First-principles data

[r2SCAN+rVV10] ZrTaS₄ (space group C2/m, no. 12): layer thickness between outermost nuclei = 3.00 Å, layer strain when freed = 0.0 %, layer spacing in the crystal = 5.90 Å, shortest contact between layers = 3.51 Å